DFT results

r2SCAN+U with the gap of HSE06, with independent particles predicts that Ti2VO4 (C2/m) has a k_film(248 nm) of 0.45 and a Re(ñ) of the film at 248 nm of 2.25.